Simulation summary

Compound & Symmetry & Method & Collinear spin Hall conductivity from r2SCAN with spins parallel to the spin current [ħ/e S/cm] & r2SCAN SHC [ħ/e S/cm] \\
\hline
Y5HgTe4 & I4/m, #87 & r²SCAN, intrinsic part, bands filled at 300 K & 25 & -239 \\